With HSE06, we obtain for Np$_3$O$_8$F$_2$ in P$\bar{1}$, No. 2 a calculated band gap of 3.36 eV.
Calculations on Ba3Ca2Si2N6 in C2/c with HSE06 yield a calculated band gap of 2.67 eV.
Calculations on Sn$_2$PtS$_3$Se$_3$ in P3m1, No. 156 (under uniaxial strain of +1.2% in the [0001] direction) with HISS yield a calculated band gap of 1.16 eV.
With HSE06, we obtain for Cs$_5$Am$_2$S$_4$ICl$_8$ in Immm, No. 71 a calculated band gap of 0.89 eV.
Calculations on As$_2$O$_5$ in P4$_1$2$_1$2, No. 92 with GW (G₀W₀@r2SCAN) yield a calculated band gap of 4.63 eV.
With LDA, we obtain for CdAuSb in P63mc (on the lattice of MgAuSb) a calculated band gap of 0.00 eV.
With r2SCAN+rVV10, we obtain for CuTiPSe$_5$ in P$\bar{1}$, No. 2 a calculated band gap of 0.38 eV.
With PBEsol, we obtain for Fe3PtPd2 in Pmmm a calculated band gap of 0.00 eV.